Simulation summary

Compound, Symmetry, Case, Theory, Result
F₄Mn, I4₁/a, at 300 K, r²SCAN+U, median speed of the phonons responsible for heat conduction along the hardest heat-flow direction 1.7 km/s; median heat-carrier lifetime in the least thermally conductive direction 14 ps
LaSb₃Zn₃, P6₃/mmc, -, r²SCAN+rVV10, centroid of the occupied Sb 5s PDOS (E_VBM = 0) -9.74 eV; Sb 5p orbital occupancy per atom 4.3; centroid of the occupied Sb 5p PDOS (E_VBM = 0) -2.80 eV